When the point defect Zr$_{\mathrm{Er}}$ in MoErO$_{4}$F (space group P2$_{1}$/c, #14) is calculated with r²SCAN with HSE06 band edges (remark: further charges may be stable), the zero phonon line (hole capture at charge 0) is 3.78 eV, the relaxation energy (hole capture at charge 0) is 1.22 eV, the mean phonon energy (hole capture at charge 0) is 79 meV, the lower bound on the Huang Rhys factor (hole capture at charge 0) is 15.5, the classical barrier to nonradiative capture (hole capture at charge 0) is 1.35 eV and the emission peak if radiative (hole capture at charge 0) is 2.57 eV.
We ran r²SCAN with HSE06 band edges on the point defect Cl$_{\mathrm{O}}$ in Zr$_{3}$Y$_{4}$O$_{12}$ (space group P$\bar{1}$, #2) (site 2i at 0.41 0.58 0.18) and found that its zero phonon line (hole capture at charge 0) is 4.85 eV, its relaxation energy (hole capture at charge 0) is 0.97 eV, its mean phonon energy (hole capture at charge 0) is 66 meV, its lower bound on the Huang Rhys factor (hole capture at charge 0) is 14.8, its classical barrier to nonradiative capture (hole capture at charge 0) is 3.88 eV and its emission peak if radiative (hole capture at charge 0) is 3.88 eV.
When Tm replacing K in K3AlAs2 (space group P-1) (Wyckoff 2i, at 0.46 0.42 0.31 in direct coordinates) is calculated with r²SCAN+rVV10 with HSE06 band edges (remark: further charges may be stable), the zero phonon line (hole capture at charge +1) is 0.64 eV and the relaxation energy (hole capture at charge +1) is 0.81 eV.
When the point defect O$_{\mathrm{i}}$ in HfCa$_{6}$O$_{8}$ (space group Fm$\bar{3}$m, #225) is calculated with r²SCAN with HSE06 band edges, the zero phonon line (hole capture at charge -1) is 3.25 eV, the relaxation energy (hole capture at charge -1) is 2.27 eV, the emission peak if radiative (hole capture at charge -1) is 0.98 eV and the emission width at 300 K (hole capture at charge -1) is 0.86 eV.
When Cl on O's site in Ba2TiO4 (space group P21/c) (site 4e at 0.14 0.68 0.64) is calculated with hybrid DFT (HSE06) (remark: further charges may be stable), the zero phonon line (hole capture at charge 0) is 4.29 eV, the relaxation energy (hole capture at charge 0) is 1.38 eV, the mean phonon energy (hole capture at charge 0) is 56 meV, the classical barrier to nonradiative capture (hole capture at charge 0) is 1.53 eV, the emission peak if radiative (hole capture at charge 0) is 2.90 eV and the emission width at 300 K (hole capture at charge 0) is 0.73 eV.
We ran r²SCAN+rVV10 with HSE06 band edges on F on Se's site in CdZnSe2 (space group Pmn21) (site 2a at 0 0.1 0.61) and found that its zero phonon line (hole capture at charge -1) is 1.23 eV, its relaxation energy (hole capture at charge -1) is 0.57 eV, its mean phonon energy (hole capture at charge -1) is 19 meV, its lower bound on the Huang Rhys factor (hole capture at charge -1) is 29.8, its classical barrier to nonradiative capture (hole capture at charge -1) is 0.19 eV and its emission peak if radiative (hole capture at charge -1) is 0.66 eV.
When the point defect V$_{\mathrm{N}}$ in sinoite (disilicon dinitride oxide) is calculated with r²SCAN with HSE06 band edges (remark: further charges may be stable), the zero phonon line (electron capture at charge +1) is 3.62 eV, the relaxation energy (electron capture at charge +1) is 1.42 eV, the mean phonon energy (electron capture at charge +1) is 75 meV, the lower bound on the Huang Rhys factor (electron capture at charge +1) is 18.9, the classical barrier to nonradiative capture (electron capture at charge +1) is 0.85 eV and the emission peak if radiative (electron capture at charge +1) is 2.19 eV.
We ran r²SCAN with HSE06 band edges on the point defect P$_{\mathrm{i}}$ in luzonite-type Ga$_{3}$InP$_{4}$ and found that its zero phonon line (hole capture at charge -1) is 1.36 eV, its relaxation energy (hole capture at charge -1) is 0.24 eV, its emission peak if radiative (hole capture at charge -1) is 1.11 eV and its emission width at 300 K (hole capture at charge -1) is 0.28 eV.
We ran r²SCAN with HSE06 band edges on the point defect V$_{\mathrm{Zn}}$ in BaZnBO$_{3}$F (space group P$\bar{6}$, #174) and found that its zero phonon line (electron capture at charge -1) is 2.95 eV, its relaxation energy (electron capture at charge -1) is 1.38 eV, its mean phonon energy (electron capture at charge -1) is 85 meV, its lower bound on the Huang Rhys factor (electron capture at charge -1) is 16.3, its classical barrier to nonradiative capture (electron capture at charge -1) is 0.44 eV and its emission peak if radiative (electron capture at charge -1) is 1.56 eV.
When the point defect Li$_{\mathrm{Sr}}$ in AlSr$_{3}$P$_{3}$ (space group Cmce, #64) (site 8f at 0 0.17 0.15) is calculated with r²SCAN+rVV10 with HSE06 band edges (remark: further charges may be stable), the zero phonon line (electron capture at charge 0) is 1.41 eV, the relaxation energy (electron capture at charge 0) is 0.33 eV, the mean phonon energy (electron capture at charge 0) is 29 meV, the lower bound on the Huang Rhys factor (electron capture at charge 0) is 11.4, the classical barrier to nonradiative capture (electron capture at charge 0) is 0.86 eV and the emission peak if radiative (electron capture at charge 0) is 1.07 eV.
When the point defect V$_{\mathrm{O}}$ in AuOF (space group R$\bar{3}$, #148) is calculated with r²SCAN with HSE06 band edges (remark: further charges may be stable), the zero phonon line (hole capture at charge -1) is 2.68 eV, the relaxation energy (hole capture at charge -1) is 0.21 eV, the mean phonon energy (hole capture at charge -1) is 41 meV, the classical barrier to nonradiative capture (hole capture at charge -1) is 7.33 eV, the emission peak if radiative (hole capture at charge -1) is 2.47 eV and the emission width at 300 K (hole capture at charge -1) is 0.27 eV.
We ran r²SCAN+rVV10 with HSE06 band edges on interstitial Mg in MgZnSe2 (space group P-4m2) (remark: further charges may be stable) and found that its zero phonon line (hole capture at charge 0) is 1.98 eV, its relaxation energy (hole capture at charge 0) is 0.50 eV, its mean phonon energy (hole capture at charge 0) is 27 meV, its lower bound on the Huang Rhys factor (hole capture at charge 0) is 18.2, its classical barrier to nonradiative capture (hole capture at charge 0) is 1.10 eV and its emission peak if radiative (hole capture at charge 0) is 1.48 eV.
We ran r²SCAN+rVV10 with HSE06 band edges on O on As's site in orthorhombic SiAs2 (space group Pbam) (site 4g at 0.17 0.29 0) and found that its zero phonon line (hole capture at charge -1) is 0.96 eV, its relaxation energy (hole capture at charge -1) is 0.28 eV, its mean phonon energy (hole capture at charge -1) is 25 meV, its lower bound on the Huang Rhys factor (hole capture at charge -1) is 11.2, its classical barrier to nonradiative capture (hole capture at charge -1) is 0.40 eV and its emission peak if radiative (hole capture at charge -1) is 0.67 eV.
When the point defect Ga$_{\mathrm{Ge}}$ in silver metagermanate (space group P2$_{1}$2$_{1}$2$_{1}$, #19) is calculated with r²SCAN with HSE06 band edges (remark: further charges may be stable), the zero phonon line (electron capture at charge 0) is 0.72 eV, the relaxation energy (electron capture at charge 0) is 0.46 eV, the mean phonon energy (electron capture at charge 0) is 47 meV, the lower bound on the Huang Rhys factor (electron capture at charge 0) is 9.8 and the classical barrier to nonradiative capture (electron capture at charge 0) is 0.04 eV.
We ran r²SCAN+rVV10 with HSE06 band edges on the point defect V$_{\mathrm{Ge}}$ in ZrGeTe$_{4}$ (space group Cmc2$_{1}$, #36) and found that its zero phonon line (hole capture at charge -1) is 0.49 eV, its relaxation energy (hole capture at charge -1) is 0.34 eV, its mean phonon energy (hole capture at charge -1) is 8 meV, its lower bound on the Huang Rhys factor (hole capture at charge -1) is 44.3 and its classical barrier to nonradiative capture (hole capture at charge -1) is 0.02 eV.
We ran r²SCAN with HSE06 band edges on Ce on In's site in InGa3N4 (space group P-43m) (remark: further charges may be stable) and found that its zero phonon line (hole capture at charge 0) is 1.54 eV, its relaxation energy (hole capture at charge 0) is 0.33 eV, its mean phonon energy (hole capture at charge 0) is 74 meV, its lower bound on the Huang Rhys factor (hole capture at charge 0) is 4.5, its classical barrier to nonradiative capture (hole capture at charge 0) is 1.08 eV and its emission peak if radiative (hole capture at charge 0) is 1.20 eV.